Calculated properties

Compound	Space group	Case	Method	Workfunction [eV]
Ca2Pt2In (010)	C2/c, monoclinic	-	r2SCAN	3.35
Ti2NbSi (010)	Cmcm, orthorhombic	-	r2SCAN	3.90
Mo2Rh2Pt5	C2/m	(100) surface, 12.4 Å film	PBEsol	5.13
ScFe4Al (100)	F-43m, cubic	Sc-terminated, with 2 Fe beneath	r2SCAN	3.25